* Hf₆Rb₂C₃O₆ [P2₁/c, no. 14]: r2SCAN meta-GGA unit-cell volume (34 atoms) 510.0 Å³
* GaInCu₂Te₄ [I-4, no. 82]: DFT-LDA unit cell volume 447.9 Å³, number of atoms in the cell 16, volume per atom 27.99 Å³